| Crystal | Space group | Functional | Ratio of largest to smallest principal lattice thermal conductivity at room temperature from the phonon Boltzmann equation at the r²SCAN level | Minimum principal component of κ$_{ph}$(300 K) from the BTE at the r²SCAN level [W/(m K)] | Mode-averaged phonon linewidth normalized by frequency at room temperature with the r2SCAN meta-GGA [%] | BTE-calculated mean phonon thermal conductivity κ$_{ph}$ at room temperature using the r²SCAN functional [W/(m K)] |
|---|---|---|---|---|---|---|
| ZnInAsSe | R3m | Boltzmann equation in r2SCAN | 1.03 | 8.98 | 1.6 | 9.07 |